r²SCAN+rVV10 run on U5K8Cs2O20 [I4/mmm, No. 139] finished: mean atomic volume = 18.2 Å^3/atom
r²SCAN+rVV10 run on Pd2SBr2 [I4_1/amd, No. 141] finished: theoretical density = 4.70 g/cm^3, energy above the convex hull of competing phases = 62 meV per atom, cohesive energy = 3.35 eV per atom
r2SCAN run on CuC4N3 [Ima2, No. 46] finished: ΔEf = 0.43 eV per atom
r2SCAN run on SnWO4 [Pmmn] finished: theoretical density = 5.36 g/cm^3, energy above the convex hull of competing phases = 47 meV per atom, cohesive energy = 5.74 eV per atom